VMnIr2 intermetallic (Pmm2) | r²SCAN | heat of formation -0.47 eV/atom
BaNiPuO6 (C2/c) | r2SCAN+U | Ni–O nearest-neighbor distance 1.88 Å | Pu–O nearest-neighbor distance 1.94 Å | Ba–O nearest-neighbor distance 2.65 Å
mercury indium aluminum telluride HgInAlTe4 (I-4) | r2SCAN+SOC | depth of the split-off band below the valence-band maximum 0.79 eV | spin-orbit-induced spin splitting in the valence band 0.00 meV | linear spin-splitting coefficient for holes 0.14 eV Å | energy separation of the spin-split conduction bands 0.00 meV | SOC-induced spin-splitting parameter α (conduction band) 0.26 eV Å
Mg2PtH (I4/mcm), (312) surface | r²SCAN | E_vac − E_F 3.69 eV
spinel magnesium indium sulfide, S_In defect | HSE06 | ε(+1/0) − E_v 1.07 eV | E_c − ε(+1/0) 1.68 eV | ε(0/-1) − E_v 1.72 eV | E_c − ε(0/-1) 1.03 eV | ε(-1/-3) − E_v 2.29 eV | E_c − ε(-1/-3) 0.46 eV
SrRuF6 (C2) | HSE06 | computed smallest direct gap 2.62 eV
RhPt3Zn (Cmcm) | r²SCAN | heat of formation -0.27 eV/atom
PtAu8 (I4/mmm) | r²SCAN | heat of formation 0.02 eV/atom
LaPdBi2 intermetallic (I4/mmm) | r2SCAN+rVV10 | principal component of the electric field gradient at the lanthanum site -1.83 ×10²¹ V/m² | EFG asymmetry (La) 0.00 | La quadrupolar coupling magnitude 9.14 MHz | La NQR frequency ν_NQR (highest line) 1.96 MHz | principal component of the electric field gradient at the palladium site 3.08 ×10²¹ V/m² | EFG asymmetry (Pd) 0.00
palladium germanide Pd25Ge9 (P-3), (0001) surface, 3 Pd termination above Ge | r²SCAN | E_vac − E_F 4.49 eV
GaZr2SbSe2 (P-4m2) | r²SCAN | shear modulus G 68 GPa | Young's modulus 168 GPa
barium bismuth oxide Ba4Bi2O (I4mm) | r2SCAN+rVV10 | hydrostatic pressure coefficient of the energy gap -53.8 meV/GPa | computed band-gap deformation potential dE_g/d ln V 1.82 eV | computed slope of the minimum direct gap vs. ln(V/V_0) 1.82 eV | bulk modulus 33.9 GPa
barium zinc germanide Ba2ZnGe3 (P63/mmc) | r²SCAN | reflection dip wavelength λ_dip 540 nm | reflectance at the local minimum of the reflection spectrum 42 %
YFeGa intermetallic (C2/m) | r²SCAN | free-carrier plasma frequency 3.14 eV | Fermi-surface rms average of v_F 3.58 ×10⁵ m/s | resistivity–mean free path product (ρλ) 20.3 ×10⁻¹⁶ Ω m² | min. plasma freq. 2.76 eV | ω_p,max 3.39 eV | ρλ product along the best axis 17.6 ×10⁻¹⁶ Ω m²
InSn2Bi (P4/mmm) | r2SCAN+rVV10 | computed band gap with SOC 0.00 eV
Zn2VO4 (C2/m), at 300 K | r2SCAN+U | median group velocity of heat-carrying phonons along the direction of lowest thermal conductivity 1.8 km s⁻¹ | median τ_ph (heat carriers, lowest-κ direction) 1.4 ps